{"compound": "KLuSe2", "space_group": "P-3m1", "method": "rev-vdW-DF2", "cell volume [Å³]": 112.1, "number of atoms in the cell": 4, "volume per atom [Å³]": 28.03}
{"compound": "orthorhombic Au4MnGa", "space_group": "Cmmm", "method": "r2SCAN+rVV10", "unit cell volume (12 atoms) [Å³]": 197.5}
{"compound": "tetragonal Ti2ZnGa", "space_group": "P4/mmm", "method": "MS-B86bl", "volume of the unit cell [Å³]": 61.85, "number of atoms in the cell": 4}
{"compound": "monoclinic C3NI", "space_group": "P21/m", "method": "r2SCAN+D4", "unit cell volume [Å³]": 212.9, "number of atoms in the cell": 10}
{"compound": "monoclinic Ca2I3Br", "space_group": "C2/m", "method": "PET-OMat-S (machine-learned potential)", "unit-cell volume [Å³]": 976.6, "number of atoms in the cell": 24}
{"compound": "tetragonal Co2Be9Si", "space_group": "P-4m2", "method": "r2SCAN", "unit cell volume (Z = 1) [Å³]": 96.72}
{"compound": "monoclinic Ta4GeSn3", "space_group": "Cm", "method": "HSE06", "unit cell volume [Å³]": 309.9, "number of formula units Z": 2}
{"compound": "tetragonal LaTiAu2Ga", "space_group": "I-4m2", "method": "HSE06", "unit cell volume [Å³]": 213.4, "number of atoms in the cell": 10, "volume per atom [Å³]": 21.34}
{"compound": "monoclinic BeAl6O10", "space_group": "P21/c", "method": "LDA", "volume of the unit cell (Z = 8) [Å³]": 1152}
{"compound": "monoclinic Fe7Pd3", "space_group": "C2/m", "method": "r2SCAN", "unit cell volume (40 atoms) [Å³]": 519.2, "volume per atom [Å³]": 12.98}
{"compound": "rhombohedral Hg4SSe2Te", "space_group": "R3m", "method": "r2SCAN", "cell volume (hexagonal axes) [Å³]": 721.7, "number of formula units Z": 3, "volume per atom [Å³]": 30.07}
{"compound": "orthorhombic Cu2CdSnTe4", "space_group": "Aem2", "method": "r2SCAN+SOC", "volume of the conventional unit cell [Å³]": 975.0, "number of atoms in the cell": 32}
{"compound": "Mn3AsTe4", "space_group": "I-42m", "method": "r2SCAN", "remark": "not the ground state", "cell volume (16 atoms) [Å³]": 520.7}
{"compound": "orthorhombic PbCd3Se3Te", "space_group": "Pmm2", "method": "PBEsol", "unit cell volume [Å³]": 257.6, "number of formula units Z": 1, "volume per atom [Å³]": 32.21}
{"compound": "trigonal HfSSe", "space_group": "P3m1", "method": "LDA", "unit cell volume [Å³]": 66.61, "number of formula units Z": 1}
{"compound": "orthorhombic WNi2", "space_group": "Immm", "method": "r2SCAN", "volume of the conventional unit cell (Z = 2) [Å³]": 72.66}
{"compound": "AgInSe2", "space_group": "R-3m", "method": "WC", "unit-cell volume (hexagonal axes, Z = 3) [Å³]": 265.9}
{"compound": "Y3GaC", "space_group": "Pnma", "method": "r2SCAN", "cell volume [Å³]": 454.2, "number of atoms in the cell": 20}
{"compound": "tetragonal CuZn2InSe4", "space_group": "I-42m", "method": "r2SCAN", "volume of the conventional unit cell [Å³]": 378.1, "number of atoms in the cell": 16}
{"compound": "trigonal Sn3N4", "space_group": "P31c", "method": "PBEsol", "conventional cell volume (Z = 4) [Å³]": 473.2}
{"compound": "monoclinic FePd2Pt2", "space_group": "Cm", "method": "r2SCAN", "cell volume V [Å³]": 146.8, "number of formula units Z": 2}
{"compound": "orthorhombic Pt2Al", "space_group": "Pnma", "method": "PET-OMat-S (machine-learned potential)", "volume of the unit cell [Å³]": 179.1, "number of formula units Z": 4}
{"compound": "tetragonal CuSc4AlTe8", "space_group": "P-42m", "method": "PET-OMat-S (machine-learned potential)", "unit-cell volume [Å³]": 503.6, "number of formula units Z": 1}
{"compound": "rhombohedral Al8P7As", "space_group": "R3m", "method": "r2SCAN", "volume of the conventional unit cell (hexagonal axes, 48 atoms) [Å³]": 1000}